Computed values

DFT (r2SCAN) predicts that Ru$_{2}$ZrHf (P4/mmm, #123) has a convex hull distance ΔE$_{hull}$ of 2 meV/atom, a cohesive energy (E$_{coh}$) of 6.95 eV/atom, an electronic DOS g(E$_{F}$) of 0.20 per eV per atom, a band-structure Sommerfeld coefficient γ$_{band}$ of 1.92 mJ/(mol K²), a density ρ of 11.47 g cm⁻³ and a formation energy per atom including spin-orbit coupling of -0.794 eV/atom.

DFT (r2SCAN) gives Cu$_{3}$Y$_{3}$Si (C2/m, #12) a convex hull distance ΔE$_{hull}$ of 43 meV/atom, a cohesive energy (E$_{coh}$) of 4.51 eV/atom, an electronic DOS g(E$_{F}$) of 0.65 per eV per atom, a band-structure Sommerfeld coefficient γ$_{band}$ of 10.78 mJ/(mol K²) and a density ρ of 5.70 g cm⁻³.

DFT (r2SCAN) predicts that HfPd3Pt4 (Immm) has a convex hull distance ΔE$_{hull}$ of 51 meV/atom, a cohesive energy (E$_{coh}$) of 5.71 eV/atom, an electronic DOS g(E$_{F}$) of 0.60 per eV per atom, a band-structure Sommerfeld coefficient γ$_{band}$ of 11.36 mJ/(mol K²), a density ρ of 17.06 g cm⁻³ and a formation energy per atom including spin-orbit coupling of -0.528 eV/atom.

DFT (r2SCAN) gives Co$_{5}$Sc$_{12}$Sb (Immm, #71) a convex hull distance ΔE$_{hull}$ of 0.0 meV/atom, a cohesive energy (E$_{coh}$) of 4.46 eV/atom, an electronic DOS g(E$_{F}$) of 0.56 per eV per atom, a band-structure Sommerfeld coefficient γ$_{band}$ of 23.8 mJ/(mol K²), a density ρ of 4.53 g cm⁻³ and a formation energy per atom including spin-orbit coupling of -0.318 eV/atom.

DFT (r2SCAN) gives AlPd$_{3}$Mg$_{3}$ (R$\bar{3}$m, #166) a convex hull distance ΔE$_{hull}$ of 78 meV/atom, a cohesive energy (E$_{coh}$) of 3.65 eV/atom, an electronic DOS g(E$_{F}$) of 0.43 per eV per atom, a band-structure Sommerfeld coefficient γ$_{band}$ of 7.14 mJ/(mol K²) and a density ρ of 5.81 g cm⁻³.

DFT (r2SCAN) gives AuAgZr (P2$_{1}$/m, #11) a convex hull distance ΔE$_{hull}$ of 26 meV/atom, a cohesive energy (E$_{coh}$) of 4.37 eV/atom, an electronic DOS g(E$_{F}$) of 0.29 per eV per atom, a band-structure Sommerfeld coefficient γ$_{band}$ of 2.04 mJ/(mol K²), a density ρ of 11.69 g cm⁻³ and a formation energy per atom including spin-orbit coupling of -0.395 eV/atom.

DFT (r2SCAN) predicts that AgPt$_{2}$Mg$_{3}$ (Cmmm, #65) has a convex hull distance ΔE$_{hull}$ of 14 meV/atom, a cohesive energy (E$_{coh}$) of 3.91 eV/atom, an electronic DOS g(E$_{F}$) of 0.27 per eV per atom, a band-structure Sommerfeld coefficient γ$_{band}$ of 3.84 mJ/(mol K²), a density ρ of 9.71 g cm⁻³ and a formation energy per atom including spin-orbit coupling of -0.650 eV/atom.

DFT (r2SCAN) gives RhAcKO$_{3}$ (C2/m, #12) a convex hull distance ΔE$_{hull}$ of 52 meV/atom, a cohesive energy (E$_{coh}$) of 5.19 eV/atom, an electronic DOS g(E$_{F}$) of 0.13 per eV per atom, a band-structure Sommerfeld coefficient γ$_{band}$ of 1.86 mJ/(mol K²), a density ρ of 6.89 g cm⁻³ and a formation energy per atom including spin-orbit coupling of -2.131 eV/atom.

r2SCAN+rVV10 predicts that PtY$_{6}$Te$_{2}$ (P$\bar{6}$2m, #189) has a convex hull distance ΔE$_{hull}$ of 30 meV/atom, a cohesive energy (E$_{coh}$) of 5.16 eV/atom, an electronic DOS g(E$_{F}$) of 0.80 per eV per atom, a band-structure Sommerfeld coefficient γ$_{band}$ of 16.92 mJ/(mol K²), a density ρ of 6.74 g cm⁻³ and a formation energy per atom including spin-orbit coupling of -1.019 eV/atom.

DFT (r2SCAN) gives Ti$_{2}$SiSb$_{3}$ (P$\bar{4}$m2, #115) a convex hull distance ΔE$_{hull}$ of 84 meV/atom, a cohesive energy (E$_{coh}$) of 4.00 eV/atom, an electronic DOS g(E$_{F}$) of 0.35 per eV per atom, a band-structure Sommerfeld coefficient γ$_{band}$ of 5.04 mJ/(mol K²), a density ρ of 6.82 g cm⁻³ and a formation energy per atom including spin-orbit coupling of -0.388 eV/atom.

DFT (r2SCAN) gives Pt$_{2}$CoS$_{4}$ (Imma, #74) a convex hull distance ΔE$_{hull}$ of 98 meV/atom, a cohesive energy (E$_{coh}$) of 4.41 eV/atom, an electronic DOS g(E$_{F}$) of 0.43 per eV per atom, a band-structure Sommerfeld coefficient γ$_{band}$ of 7.07 mJ/(mol K²), a density ρ of 8.24 g cm⁻³ and a formation energy per atom including spin-orbit coupling of -0.413 eV/atom.

r2SCAN+rVV10 gives BiEuCa (I4/mmm, #139) a convex hull distance ΔE$_{hull}$ of 0.0 meV/atom, a cohesive energy (E$_{coh}$) of 3.37 eV/atom, an electronic DOS g(E$_{F}$) of 0.21 per eV per atom, a band-structure Sommerfeld coefficient γ$_{band}$ of 1.50 mJ/(mol K²), a density ρ of 6.56 g cm⁻³ and a formation energy per atom including spin-orbit coupling of -0.957 eV/atom.